Calculated properties

ScNpCl6 (space group C2/m) was studied in r2SCAN+rVV10, where its in-plane mh* equals 4.9 m0, its valence band DOS mass equals 4.5 m0, its effective valence band density of states (300 K) equals 2.4e+20 cm⁻³, its separation of the two highest valence bands in the VBM spin channel equals 0.05 eV and its energy spacing ΔE between the α- and β-spin valence-band tops equals 2.40 eV.
grandidierite MgAl₃SiO₉B was studied in r2SCAN shifted to the HSE06 gap, where its index of refraction along a at a wavelength of 589 nm equals 1.57, its refractive index for 589 nm light polarised parallel to the b-axis equals 1.59 and its RI at 589 nm (along c) equals 1.60.
Within vdW-DF-cx, MgLa₂Sb₄ (space group P-4m2, #115) (no spin) is found to have a cell volume per atom of 29.9 A^3/atom.
Within r2SCAN+rVV10, BiCa₂ (space group I4/mmm, #139) is found to have a compression modulus of 36 GPa.
BeAs2 (space group C2/c) (at 300 K) was studied in r2SCAN, where its phonon frequency at which cumulative κ_lat reaches 50% of the total equals 60 cm^-1 and its phonon frequency at which cumulative κ_lat reaches 90% of the total equals 141 cm^-1.
Within r2SCAN, Cu5Au2Zn5 (space group C2/m) is found to have an electronic density of states at the Fermi level N(EF) of 0.26 per eV per atom.
Within r2SCAN, Hf₃SiN (space group Cmcm, #63) (remark: metallic, and in good metals electrons carry most of the heat) is found to have a bulk-to-shear modulus ratio of 1.68, a longitudinal speed of sound of 5.24 km s⁻¹, a speed of sound (transverse waves) of 3.02 km s⁻¹, a Debye sound velocity vD of 3.35 km s⁻¹, a θ_Debye of 398 K and a minimal lattice thermal conductivity (k_min) of 1.0 W/m-K.
Pt (110)/ML MoS₂ was studied in r2SCAN+rVV10, where its ideal work of separation (unrelaxed) equals 1.820 J/m2, its vertical distance between the monolayer and the surface equals 2.172 Å, its work function Φ of the contact equals 5.407 eV and its change in vacuum level upon adsorption of the 2D material equals -0.368 eV.
Within r2SCAN+rVV10, ThS3 (space group P21/m) is found to have a convex hull distance ΔE_hull of 42 meV/atom, a cohesive energy of 5.64 eV atom⁻¹, a density ρ of 5.32 g/cm^3 and a DFT+SOC formation energy of -1.741 eV atom⁻¹.
Ag₅Pd (space group P2/m, #10) was studied in MS1, where its calculated band gap equals 0.00 eV.
a-HfO₂-Al₂O₃-ZrO₂ (molar ratio 78.7:9.3:12) was studied in r2SCAN with HSE06's shift (remark: a learned potential made the glass), where its calculated Tauc gap equals 5.417 eV and its index of refraction at 633 nm equals 2.068.
Cr₅V₄Nb (space group P4/mmm, #123) was studied in r2SCAN, where its V–Cr nearest-neighbor distance equals 2.55 Å and its Nb–Cr nearest-neighbor distance equals 2.67 Å.
The N(P) defect in CuP₁₀ (space group P-1, #2) (site 2i at 0.25 0.91 0.55, in the growth that favours it most) was studied in r2SCAN+rVV10 with HSE06 band edges, where its E_form at the VBM (q = 0) equals 1.28 eV.
Within r2SCAN, Al₆CuCo₅ (space group Cmmm, #65) (remark: doubtful) is found to have a formation energy from the elements of -0.49 eV atom⁻¹.
Y₂SrS₄ (space group Pnma, #62) was studied in r2SCAN, where its compression modulus equals 64 GPa.
MgSeO₃·6H₂O (space group R3, #146) was studied in r2SCAN+rVV10, where its m*h,∥c equals 3.2 m0.
Within PET-OMat-S (machine-learned potential), GeSi₈C (space group R3m, #160) is found to have a lowest ω_opt(Γ) (< 0 if imaginary) of 68.74 cm^-1.
MnO(SeO4) (space group C2/c) was studied in r2SCAN, where its cell volume per atom equals 12.0 A^3/atom.
orthorhombic bismuth tantalate (at 600 K) was studied in r2SCAN, where its a-axis lattice thermal conductivity equals 2.5 W/m-K, its LTC along the b-axis equals 2.0 W/m-K and its κL along c equals 1.8 W/m-K.
PtBa₃O₄ (space group I4/mmm, #139) was studied in r2SCAN + spin-orbit coupling, where its spin-orbit-induced spin splitting in the valence band equals 0.00 meV, its linear spin-splitting coefficient for holes equals 0.00 eV Å, its conduction-band spin splitting equals 0.00 meV and its conduction-band spin-splitting coefficient α equals 0.00 eV Å.
Within HSE06, Cl on O's site next to N on O's site in beta-Ga2O3 (space group C2/m) is found to have an E(+/2+) - E_VBM of 1.30 eV, an E_CBM - E(+/2+) of 2.89 eV, an E(0/+) - E_VBM of 1.84 eV and an E_CBM - E(0/+) of 2.34 eV.
Mg5Zn4 (space group C2/m) was studied in r2SCAN, where its color coordinate L* equals 92, its CIELAB a* (+ red, − green) equals -1, its b* value equals -2 and its CIELAB chroma C* equals 2.
Within r2SCAN, ordered Mg₀.₇₅Cd₀.₂₅Se (space group Cm, #8) is found to have a shear modulus (VRH average) of 16.79 GPa, an isotropic Young's modulus in the Voigt–Reuss–Hill (VRH) scheme of 45.36 GPa, a highest Γ-point phonon frequency of the simulation cell of 312.3 cm^-1, an enthalpy of mixing ΔH_mix from the P63mc end members CdSe and MgSe of 2.487 meV/atom, a Poisson's ratio (Voigt–Reuss–Hill average) of 0.351 and a polycrystalline longitudinal elastic wave velocity vl of 4.340 km s⁻¹.
Within r2SCAN, VTaCu₆S₈ (space group P-4m2, #115) (remark: signs depend on the cell's orientation) is found to have a piezoelectric tensor component e15 of -0.10 C m⁻² and a piezoelectric tensor component e31 of -0.10 C m⁻².